{"formula": "Zr4SrN5", "sg": "C2/m, #12", "xc": "PBEsol", "cell volume V (Z = 2) [Å³]": 253.0}
{"formula": "zinc blende GaAs", "xc": "r2SCAN+D3(BJ)", "cell volume V (8 atoms) [Å³]": 180.6, "volume per atom [Å³]": 22.58}
{"formula": "TiAl3", "sg": "P-1", "xc": "LDA", "cell volume (4 atoms) [Å³]": 60.02, "volume per atom [Å³]": 15.00}
{"formula": "RbTaO3", "sg": "Pm-3m", "xc": "LDA", "unit cell volume (5 atoms) [Å³]": 63.40, "volume per atom [Å³]": 12.68}
{"formula": "PdIn2Se4", "sg": "P-3m1", "xc": "r2SCAN+rVV10", "unit cell volume [Å³]": 184.2, "number of atoms in the cell": 7}
{"formula": "berndtite (SnS2)", "sg": "P-3m1, #164", "xc": "r2SCAN+D3(BJ)", "conventional cell volume (3 atoms) [Å³]": 69.04}
{"formula": "AuCu6", "sg": "R-3m", "xc": "PET-OMat-S (machine-learned potential)", "conventional cell volume (hexagonal axes, 21 atoms) [Å³]": 272.4, "volume per atom [Å³]": 12.97}
{"formula": "Al2InN3", "sg": "Cmc21, #36", "xc": "r2SCAN+rVV10", "unit cell volume (Z = 4) [Å³]": 283.2}
{"formula": "BiSnRh2Sr", "sg": "P4/nmm, #129", "xc": "r2SCAN", "unit cell volume [Å³]": 229.3, "number of formula units Z": 2}
{"formula": "rhombohedral C60 polymer (C)", "sg": "R-3m", "xc": "r2SCAN+rVV10", "conventional cell volume (hexagonal axes, 180 atoms) [Å³]": 1777}
{"formula": "TlLu2C", "sg": "P63/mmc, #194", "xc": "r2SCAN", "conventional cell volume (Z = 2) [Å³]": 167.9}
{"formula": "CuIrS2", "sg": "P2/m", "xc": "r2SCAN", "unit cell volume [Å³]": 134.7, "number of atoms in the cell": 8}
{"formula": "Y4O", "sg": "Pm-3m, #221", "xc": "OFR2", "unit cell volume (5 atoms) [Å³]": 118.8, "volume per atom [Å³]": 23.77}
{"formula": "ordered Ga0.5Al0.5P0.25Sb0.5As0.25", "sg": "C2, #5", "xc": "r2SCAN-L", "unit-cell volume (16 atoms) [Å³]": 401.3}
{"formula": "alpha-quartz-type GaAsO4", "sg": "P3121, #152", "xc": "r2SCAN", "cell volume V [Å³]": 247.5, "number of atoms in the cell": 18, "volume per atom [Å³]": 13.75}
{"formula": "CdCaF4", "sg": "I41/amd, #141", "xc": "r2SCAN", "unit cell volume [Å³]": 317.8, "number of atoms in the cell": 24, "volume per atom [Å³]": 13.24}
{"formula": "Ba3Sr6Zn", "sg": "P-3m1", "xc": "r2SCAN", "cell volume V (10 atoms) [Å³]": 564.4}
{"formula": "Rh6V3Zr", "sg": "P21/m, #11", "xc": "r2SCAN", "cell volume [Å³]": 286.2, "number of formula units Z": 2}
{"formula": "Li3Na5", "sg": "Im-3m, #229", "xc": "PET-OMat-S (machine-learned potential)", "cell volume [Å³]": 487.7, "number of formula units Z": 2}
{"formula": "Pd8AlSe2", "sg": "C2/m", "xc": "r2SCAN", "cell volume (Z = 2) [Å³]": 343.2}
{"formula": "VNbN", "sg": "P4/nmm, #129", "xc": "r2SCAN", "volume of the conventional unit cell (Z = 2) [Å³]": 69.82, "volume per atom [Å³]": 11.64}
{"formula": "In2CdGeN4", "sg": "Pmn21, #31", "xc": "r2SCAN", "volume of the conventional unit cell (16 atoms) [Å³]": 229.4}
{"formula": "ZrTl2Se3", "sg": "P21/m, #11", "xc": "PET-OMAD-S (machine-learned potential)", "cell volume [Å³]": 325.2, "number of formula units Z": 2}
{"formula": "AlPd2Pt", "sg": "P4/mmm, #123", "xc": "LAK", "volume of the conventional unit cell [Å³]": 61.51, "number of formula units Z": 1}
{"formula": "Sn2VS3Se3", "sg": "R3, #146", "xc": "r2SCAN+D3(BJ)", "unit cell volume (hexagonal axes, 27 atoms) [Å³]": 622.7}
{"formula": "Fe3Ga3O12B2", "sg": "P21/m, #11", "xc": "r2SCAN", "volume of the unit cell [Å³]": 407.6, "number of formula units Z": 2}
{"formula": "CuRaSi", "sg": "P213, #198", "xc": "r2SCAN", "cell volume [Å³]": 305.0, "number of atoms in the cell": 12, "volume per atom [Å³]": 25.42}
{"formula": "CuNi2Au4Co", "sg": "P4mm, #99", "xc": "PET-OMat-S (machine-learned potential)", "cell volume V (8 atoms) [Å³]": 115.9, "volume per atom [Å³]": 14.49}
{"formula": "brucite (MgO2H2)", "xc": "r2SCAN+rVV10", "conventional cell volume [Å³]": 39.20, "number of formula units Z": 1}
{"formula": "ZnPd5Ti", "sg": "P4/mmm, #123", "xc": "TPSS", "unit cell volume (Z = 1) [Å³]": 108.2, "volume per atom [Å³]": 15.46}
{"formula": "Sc4SbS3", "sg": "P63/mmc, #194", "xc": "r2SCAN", "unit cell volume (16 atoms) [Å³]": 309.8, "volume per atom [Å³]": 19.36}
{"formula": "tetragonal HfH2", "xc": "PBEsol", "volume of the conventional unit cell [Å³]": 50.63, "number of atoms in the cell": 6}